MoCaS4 (I4_1/a)
functional: PET-OMAD-S (machine-learned potential)
cell volume V (Z = 4): 548.7 Å³

In4HgAs4S (R3m)
functional: MACE-MPA-0 (machine-learned potential)
cell volume V (hexagonal axes): 881.7 Å³
number of formula units Z: 3

GaHfSc2C (P4/mmm)
functional: LDA
cell volume V: 83.57 Å³
number of formula units Z: 1

spinel Rh2MgO4
functional: r²SCAN
cell volume V (56 atoms): 623.8 Å³

Mn2CoSn3 (Cmmm)
functional: SevenNet-0 (machine-learned potential)
cell volume V: 223.3 Å³
number of formula units Z: 2
volume per atom: 18.61 Å³

CoFe4As4 (I4/m)
functional: r²SCAN
cell volume V (18 atoms): 280.4 Å³

Sn3CaTe4 (P4/mmm)
functional: r2SCAN+rVV10
cell volume V (8 atoms): 255.6 Å³

SnCr6Si (Pm-3)
functional: HSE06
cell volume V: 99.18 Å³
number of formula units Z: 1

CuNiLaCa (Amm2)
functional: r²SCAN
cell volume V: 185.9 Å³
number of formula units Z: 2
volume per atom: 23.24 Å³

Ag3CuAl2 (Pm)
functional: PBEsol
cell volume V (6 atoms): 91.18 Å³

Ce2TeH4 (R-3m)
functional: MACE-MPA-0 (machine-learned potential)
cell volume V (hexagonal axes): 322.2 Å³
number of formula units Z: 3
volume per atom: 15.34 Å³

V6AlGe (Pm-3)
functional: r²SCAN
cell volume V: 107.8 Å³
number of formula units Z: 1
volume per atom: 13.47 Å³

SnPb4Se3Te2 (R3m)
functional: PET-OMat-S (machine-learned potential)
cell volume V (hexagonal axes): 949.6 Å³
number of atoms in the cell: 30

Pt3Cu5 (P4/mmm)
functional: SevenNet-l3i5 (machine-learned potential)
cell volume V: 107.4 Å³
number of formula units Z: 1
volume per atom: 13.43 Å³

TlNi6Pr12 (Im-3)
functional: r²SCAN
cell volume V: 1034 Å³
number of formula units Z: 2
volume per atom: 27.22 Å³

Ni7Pt3 (C2/m)
functional: PBEsol
cell volume V (Z = 2): 238.3 Å³

Li4Si3B4F28 (R3)
functional: r²SCAN
cell volume V (hexagonal axes, 117 atoms): 1732 Å³

SnZnNiCo (F-43m)
functional: HSE12s
remark: doubtful
cell volume V (Z = 4): 228.1 Å³

Ta2TiO4N2 (P-1)
functional: r2SCANh
cell volume V: 370.1 Å³
number of formula units Z: 4

YSc4InN6 (P-3m1)
functional: LDA
cell volume V (Z = 1): 138.6 Å³
volume per atom: 11.55 Å³

SnCuCaO4 (I4mm)
functional: SevenNet-l3i5 (machine-learned potential)
cell volume V: 169.1 Å³
number of formula units Z: 2

WZrRb2Cl6 (P-3m1)
functional: optB88-vdW
cell volume V (10 atoms): 256.2 Å³

HfPSe (Immm)
functional: optPBE-vdW
cell volume V (12 atoms): 231.0 Å³

Sc2Cu9Ga (P4/mmm)
functional: MACE-MPA-0 (machine-learned potential)
cell volume V: 166.9 Å³
number of formula units Z: 1
volume per atom: 13.91 Å³

TcK2N3 (Cmcm)
functional: r²SCAN
cell volume V: 480.5 Å³
number of atoms in the cell: 24
volume per atom: 20.02 Å³

GaInAg6 (P4/mmm)
functional: PBEsol
cell volume V: 135.2 Å³
number of formula units Z: 1
volume per atom: 16.90 Å³

SnHfO4 (P-4m2)
functional: SevenNet-l3i5 (machine-learned potential)
cell volume V (Z = 1): 70.11 Å³
volume per atom: 11.69 Å³

CdCN2 (R-3m)
functional: r²SCAN
cell volume V (hexagonal axes, Z = 3): 159.7 Å³
volume per atom: 13.31 Å³

Ga2CoZr (I4mm)
functional: r²SCAN
cell volume V (80 atoms): 1211 Å³
volume per atom: 15.14 Å³

zinc-blende GaN
functional: PBE
cell volume V: 94.21 Å³
number of atoms in the cell: 8
volume per atom: 11.78 Å³

In2Mg2ScBa (P-3m1)
functional: PET-OMat-S (machine-learned potential)
cell volume V (6 atoms): 176.3 Å³
volume per atom: 29.38 Å³

GaCu2Ni3 (P-3m1)
functional: r²SCAN
cell volume V (Z = 1): 66.99 Å³